DFT results

Crystal & Space group & Method & Result \\
\hline
Re₂W₂S₃Se₅ & P3m1 & PBE+D3(BJ) & volume of the unit cell 223.3 Å³; number of formula units Z 1 \\
In₂CuAuSi₄ & P3m1 & PET-MAD-S 1.6 (machine-learned potential) & volume of the unit cell (Z = 1) 152.0 Å³; volume per atom 19.00 Å³ \\